[r2SCAN] TlNO2 (P3121) (remark: has imaginary modes): largest imaginary phonon frequency = -13 1/cm, highest lattice vibrational frequency = 1327 1/cm
[r2SCAN] BaSc(BO₃)₂ (No. 148) (remark: has imaginary modes): largest imaginary phonon frequency = -17 1/cm
[r2SCAN+U] BaSrMnWO6 (F-43m) (remark: has imaginary modes): largest imaginary phonon frequency = -114 1/cm, highest lattice vibrational frequency = 837 1/cm
[r2SCAN] EuTmCuS3 (Cmcm) (remark: has imaginary modes): largest imaginary phonon frequency = -21 1/cm
[r2SCAN+U] BaSrCo₂O₆ (No. 187) (remark: has imaginary modes): largest imaginary phonon frequency = -147 1/cm, highest lattice vibrational frequency = 693 1/cm, highest long-wavelength LO phonon frequency ω_LO = 680 1/cm
[r2SCAN+U] Y₅Mo₂O₁₂ (No. 5) (remark: has imaginary modes): largest imaginary phonon frequency = -237 1/cm, highest lattice vibrational frequency = 797 1/cm, highest long-wavelength LO phonon frequency ω_LO = 796 1/cm
[r2SCAN] Cu2C2N3H2Cl2 (Imma) (remark: has imaginary modes): largest imaginary phonon frequency = -91 1/cm
[r2SCAN] BaLaCuO₃ (No. 63) (remark: has imaginary modes): largest imaginary phonon frequency = -35 1/cm, highest lattice vibrational frequency = 710 1/cm, highest long-wavelength LO phonon frequency ω_LO = 710 1/cm
[r2SCAN] BaAg₂As₂ (No. 139) (remark: has imaginary modes): largest imaginary phonon frequency = -31 1/cm, highest lattice vibrational frequency = 181 1/cm
[r2SCAN+U] CoTiF₆ (No. 12) (remark: has imaginary modes): largest imaginary phonon frequency = -39 1/cm, highest lattice vibrational frequency = 719 1/cm, highest long-wavelength LO phonon frequency ω_LO = 719 1/cm
[r2SCAN+U] Ag₂ZnNiF₆ (No. 2) (remark: has imaginary modes): largest imaginary phonon frequency = -25 1/cm, highest lattice vibrational frequency = 518 1/cm
[r2SCAN] Li₄Ge₉O₂₀ (No. 5) (remark: has imaginary modes): largest imaginary phonon frequency = -104 1/cm, highest lattice vibrational frequency = 943 1/cm, highest long-wavelength LO phonon frequency ω_LO = 943 1/cm
[r2SCAN] Ag4ZrS4 (I-42m) (remark: has imaginary modes): largest imaginary phonon frequency = -17 1/cm, highest lattice vibrational frequency = 394 1/cm, highest long-wavelength LO phonon frequency ω_LO = 394 1/cm
[r2SCAN+U] K3Cr(OH)6 (R-3c) (remark: has imaginary modes): largest imaginary phonon frequency = -39 1/cm, highest lattice vibrational frequency = 3792 1/cm, highest long-wavelength LO phonon frequency ω_LO = 3792 1/cm
[r2SCAN+U] Rb₃CrF₆ (No. 225) (remark: has imaginary modes): largest imaginary phonon frequency = -75 1/cm, highest lattice vibrational frequency = 592 1/cm, highest long-wavelength LO phonon frequency ω_LO = 590 1/cm
[r2SCAN] Li₂NbF₆ (No. 162) (remark: has imaginary modes): largest imaginary phonon frequency = -111 1/cm, highest lattice vibrational frequency = 649 1/cm